Li3Tb3ZrS8 (R-3m) was studied in DFT (r2SCAN), where its electron effective mass equals 0.64 m_0.
TiSi₂C₃ (P3m1) was studied in WC (remark: doubtful), where its electron effective mass equals 0.99 m_0.
Ag₄Si₂TeSSe₄ (Pmc2₁) (2 + 2 superlattice) was studied in DFT (r2SCAN), where its electron effective mass equals 0.17 m_0.
Within DFT (r2SCAN), Cs₂Pa(BO₃)₂ (R3̄m) is found to have an electron effective mass of 2.30 m_0.
C₅H₉N₉O₂S (P1̄) was studied in r²SCAN+rVV10, where its electron effective mass equals 4.50 m_0.
C₁₅H₈ClNO₂ (P1̄) was studied in r²SCAN+rVV10, where its electron effective mass equals 9.20 m_0.
Within DFT (r2SCAN), Y₂H₂TeSe (P3̄m1) is found to have an electron effective mass of 0.51 m_0.
Within DFT (r2SCAN), Ca₃AlP₃ (Cmce) is found to have an electron effective mass of 0.63 m_0.
Pb₃S₂Se (Immm) was studied in optPBE-vdW (remark: doubtful), where its electron effective mass equals 0.15 m_0.
CaGe₂Br₆ (R3̄m) was studied in DFT (LDA), where its electron effective mass equals 0.36 m_0.
MgHg3Te4 (P-43m) was studied in r²SCAN+rVV10, where its electron effective mass equals 0.05 m_0.
Within DFT (r2SCAN), PbC₄N₆ (Pnma) is found to have an electron effective mass of 4.10 m_0.
Al₅P₃As₂ (R3m) was studied in r²SCAN+D4, where its electron effective mass equals 0.32 m_0.
Cd4Be3S6Se (R3m) was studied in DFT-PBEsol, where its electron effective mass equals 0.20 m_0.
WSe₆ICl₆ (P1̄) was studied in r²SCAN+U+rVV10, where its electron effective mass equals 2.50 m_0.
CsAgTe (P6̄m2) was studied in DFT (r2SCAN), where its electron effective mass equals 0.11 m_0.
Within TASK, Ca₄MgCdP₂As₂ (Cm) is found to have an electron effective mass of 0.43 m_0.
Within DFT (r2SCAN), CuGa₅Se₈ (P4̄2m) is found to have an electron effective mass of 0.16 m_0.
Within DFT (r2SCAN), CaCd2TeO6 (P21/c) is found to have an electron effective mass of 0.31 m_0.
Within DFT (r2SCAN), brookite (TiO₂) is found to have an electron effective mass of 1.50 m_0. Experiment gives TiO2 (anatase, I41/amd) an electron mass of 1 m_e (approximate).
FeGa₃ (P4₂/mnm) was studied in DFT (r2SCAN), where its electron effective mass equals 1.40 m_0.
Within r²SCAN+rVV10, Cd₂Be₂SeTe₃ (P3m1) is found to have an electron effective mass of 0.18 m_0.
AuCrSe₂ (R3̄m) was studied in DFT (r2SCAN), where its electron effective mass equals 0.69 m_0.
TlAgSn₂Cl₆ (P1) was studied in r²SCAN+rVV10, where its electron effective mass equals 0.90 m_0.
CaIn₂TiO₆ (R3) was studied in DFT (r2SCAN), where its electron effective mass equals 0.49 m_0.
C₁₁H₁₆O₂S₅ (P2₁) was studied in r²SCAN+rVV10, where its electron effective mass equals 21.00 m_0.
MgZn₅Se₄Te₂ (P31m) was studied in optB88-vdW, where its electron effective mass equals 0.12 m_0.
KCrSe₂ (R3̄m) was studied in DFT (r2SCAN), where its electron effective mass equals 0.52 m_0.
Within BLYP, Rb₄AgH₅ (R3̄m) is found to have an electron effective mass of 0.50 m_0.
Sr2CAs2ClBr (Cm) was studied in DFT (LDA) (remark: doubtful), where its electron effective mass equals 1.90 m_0.
Ag₂PdBr₄ (Cmce) was studied in r²SCAN+rVV10, where its electron effective mass equals 2.00 m_0.
Within hybrid DFT (HSE06), MgCoC₄N₄Se₄ (I4̄) is found to have an electron effective mass of 1.38 m_0.